With HSE06, we obtain for gamma-manganese monosulfide(21-30) surface (space group P6_3mc) (MnS termination above MnS, from the bulk band edges) a surface ionization energy of 6.9 eV.
With LDA, we obtain for NiMgO3(001) surface (space group Pnma) (t_film = 4.9 Å) a surface ionization energy of 6.3 eV.
With HSE06, we obtain for La4As2O3S6(100) surface (space group Iba2) (As (out of AsS) termination above S, S, S (out of AsS) and La, from the bulk band edges) a surface ionization energy of 5.4 eV.
With LDA, we obtain for AcOH(10-10) surface (space group R-3m) (t_film = 6.0 Å) a surface ionization energy of 4.1 eV.
With HSE06, we obtain for C8H6Br2CdN4(110) surface (space group Cmcm) (2 Br (out of CNBr2) termination above Cd, from the bulk band edges) a surface ionization energy of 8.1 eV.
With r²SCAN, we obtain for the (110) surface of ZnGeAsP (space group I212121) (ending in ZnGeP2 over ZnGeAs2, from the bulk band edges) a surface ionization energy of 5.3 eV.
With r²SCAN, we obtain for ABW-type LiZnPO4·H2O(100) surface (H (out of H2O) termination above OH (out of H2O), O, Zn and PO, from the bulk band edges) a surface ionization energy of 7.3 eV.
Calculations on GaMg2AgS4(101) surface (space group I-42m) (a half layer of Ag termination above S, from the bulk band edges) with HSE06 yield a surface ionization energy of 6.6 eV.
With r²SCAN, we obtain for the (11-1) surface of Tl2B2Se7 (space group C2/c) a surface ionization energy of 4.9 eV.
Calculations on C16H36Ag2N4O5(20-1) surface (space group C2) (H termination above H and CH5N, from the bulk band edges) with HSE06 yield a surface ionization energy of 5.4 eV.
Calculations on MnTlCsCl4(10-1) surface (space group P2_1/m) with r²SCAN+U+rVV10 yield a surface ionization energy of 6.0 eV.
Calculations on Cu2B2SeS3(11-1) surface (space group C2) (S termination above Cu, from the bulk band edges) with HSE06 yield a surface ionization energy of 5.7 eV.